Simulation summary

crystal	symmetry	method	principal EFG component V_zz at the Rb site [×10²¹ V/m²]	rubidium electric field gradient (EFG) asymmetry parameter	Rb quadrupolar coupling constant C_Q (absolute value) [MHz]	highest nuclear quadrupole resonance frequency of rubidium [MHz]	principal EFG component V_zz at the Eu site [×10²¹ V/m²]	europium electric field gradient (EFG) asymmetry parameter
Rb₂EuMgSb₂	P4̄m2, No. 115	r2SCAN+rVV10	-0.98	0.09	3.17	1.59	2.78	0.00